Calculated properties

At the r2SCAN shifted to the HSE06 gap level, BaSeF6 (space group R-3m) shows a n∞ of 1.69, an ε_inf of 2.85, a 589 nm refractive index of 1.72, a double refraction at long wavelengths of 0.011, a birefringence value (Δn) at λ = 589 nm of 0.006 and a constringence of 32.